compound & symmetry & theory & result \\
\hline
CaPb2SnSe4 & P2/m & r2SCAN+rVV10 shifted to the HSE06 gap & n(0) 3.86; optical dielectric constant 14.9; refractive index at 589 nm 4.36; long-wavelength birefringence 0.125; 589 nm birefringence 0.340; E_onset (direct absorption, α = 1/μm) 0.74 eV \\
Na2(NH3)2B12H12 & P-3m1 & r2SCAN+rVV10 shifted to the HSE06 gap & n(0) 1.70; optical dielectric constant 2.90; refractive index at 589 nm 1.73; long-wavelength birefringence 0.007; 589 nm birefringence 0.007; Vd 44 \\
SrPdUO6 & P-31c & r2SCAN shifted to the HSE06 gap & n(0) 2.20; optical dielectric constant 4.83; refractive index at 589 nm 2.30; long-wavelength birefringence 0.240; 589 nm birefringence 0.289; Vd 14 \\
AgCdBr4 & P2/m & r2SCAN+rVV10 shifted to the HSE06 gap & n(0) 2.71; optical dielectric constant 7.37; refractive index at 589 nm 1.83; long-wavelength birefringence 1.027; 589 nm birefringence 0.538; E_onset (direct absorption, α = 1/μm) 1.08 eV \\
TlNpMoO6 & P-31c & r2SCAN shifted to the HSE06 gap & n(0) 2.17; optical dielectric constant 4.70; refractive index at 589 nm 2.29; long-wavelength birefringence 0.245; 589 nm birefringence 0.341; E_onset (direct absorption, α = 1/μm) 2.62 eV \\
SmHoY2N4 & P2/m & r2SCAN shifted to the HSE06 gap & n(0) 3.06; optical dielectric constant 9.38; refractive index at 589 nm 2.91; long-wavelength birefringence 0.006; 589 nm birefringence 0.021; E_onset (direct absorption, α = 1/μm) 1.17 eV \\
CsRbK2H4 & I4/mmm & r2SCAN+rVV10 shifted to the HSE06 gap & n(0) 1.63; optical dielectric constant 2.65; refractive index at 589 nm 1.68; long-wavelength birefringence 0.005; 589 nm birefringence 0.005; Vd 16 \\
SrLa4ON4 & I4/m & r2SCAN shifted to the HSE06 gap & n(0) 2.69; optical dielectric constant 7.23; refractive index at 589 nm 2.79; long-wavelength birefringence 0.085; 589 nm birefringence 0.151; E_onset (direct absorption, α = 1/μm) 1.39 eV \\
monoclinic Na2Co2TeO6 & - & r2SCAN+U shifted to the HSE06 gap & n(0) 1.83; optical dielectric constant 3.35; refractive index at 589 nm 1.87; long-wavelength birefringence 0.130; 589 nm birefringence 0.144; Vd 32 \\
NiH2I2 & C2/m & r2SCAN+U+rVV10 shifted to the HSE06 gap & n(0) 2.12; optical dielectric constant 4.48; refractive index at 589 nm 2.27; long-wavelength birefringence 0.186; 589 nm birefringence 0.282; E_onset (direct absorption, α = 1/μm) 2.74 eV \\
Sr3CoTaO7 & Aea2 & r2SCAN+U shifted to the HSE06 gap & n(0) 2.05; optical dielectric constant 4.22; refractive index at 589 nm 2.13; long-wavelength birefringence 0.056; 589 nm birefringence 0.092; E_onset (direct absorption, α = 1/μm) 3.00 eV \\
CaBi2ZrO6 & R3 & r2SCAN shifted to the HSE06 gap+SOC & n(0) 2.27; optical dielectric constant 5.14; refractive index at 589 nm 2.37; long-wavelength birefringence 0.064; 589 nm birefringence 0.083; Vd 16 \\
Cs2Ac2Ti3O10 & I4/mmm & r2SCAN shifted to the HSE06 gap & n(0) 2.09; optical dielectric constant 4.39; refractive index at 589 nm 2.15; long-wavelength birefringence 0.048; 589 nm birefringence 0.046; Vd 27 \\
KNa2AsS4 & I-42m & r2SCAN+rVV10 shifted to the HSE06 gap & n(0) 1.98; optical dielectric constant 3.90; refractive index at 589 nm 2.05; long-wavelength birefringence 0.032; 589 nm birefringence 0.036; Vd 19 \\
Ag4HgGe2S7 & Cc & r2SCAN shifted to the HSE06 gap & n(0) 2.59; optical dielectric constant 6.70; refractive index at 589 nm 2.88; long-wavelength birefringence 0.097; 589 nm birefringence 0.140; E_onset (direct absorption, α = 1/μm) 1.72 eV \\
Ca3CrN3 & Cmcm & r2SCAN shifted to the HSE06 gap & n(0) 2.63; optical dielectric constant 6.89; refractive index at 589 nm 3.24; long-wavelength birefringence 0.236; 589 nm birefringence 1.251; E_onset (direct absorption, α = 1/μm) 1.71 eV \\
VHO & F-43m & r2SCAN shifted to the HSE06 gap & n(0) 2.62; optical dielectric constant 6.89; refractive index at 589 nm 2.77; Vd 14; E_onset (direct absorption, α = 1/μm) 3.79 eV; calculated absorption onset relative to the band gap 0.54 eV \\
InVF6 & R-3 & r2SCAN+U shifted to the HSE06 gap & n(0) 1.50; optical dielectric constant 2.25; refractive index at 589 nm 1.51; long-wavelength birefringence 0.001; 589 nm birefringence 0.002; Vd 65 \\
Ba2TeS4 & P2_1/m & r2SCAN+rVV10 shifted to the HSE06 gap & n(0) 2.54; optical dielectric constant 6.43; refractive index at 589 nm 2.86; long-wavelength birefringence 0.430; 589 nm birefringence 0.715; E_onset (direct absorption, α = 1/μm) 2.35 eV \\
C10H18N4O6 & P-1 & r2SCAN+rVV10 shifted to the HSE06 gap & n(0) 1.60; optical dielectric constant 2.56; refractive index at 589 nm 1.62; long-wavelength birefringence 0.174; 589 nm birefringence 0.182; Vd 59 \\
Bi4FeAl7O18 & P2 & r2SCAN+U shifted to the HSE06 gap & n(0) 1.97; optical dielectric constant 3.87; refractive index at 589 nm 2.01; long-wavelength birefringence 0.024; 589 nm birefringence 0.023; Vd 30 \\
C14H18N12NiO8 & P-1 & r2SCAN+rVV10 shifted to the HSE06 gap & n(0) 1.70; optical dielectric constant 2.90; refractive index at 589 nm 1.74; long-wavelength birefringence 0.365; 589 nm birefringence 0.405; Vd 28 \\
C19H16N2O2S & P-1 & r2SCAN+rVV10 shifted to the HSE06 gap & n(0) 1.89; optical dielectric constant 3.59; refractive index at 589 nm 2.00; long-wavelength birefringence 0.560; 589 nm birefringence 0.705; Vd 8.2 \\
Cs3InP2 & P-1 & r2SCAN+rVV10 shifted to the HSE06 gap & n(0) 2.54; optical dielectric constant 6.43; refractive index at 589 nm 2.99; long-wavelength birefringence 0.214; 589 nm birefringence 0.401; E_onset (direct absorption, α = 1/μm) 1.66 eV \\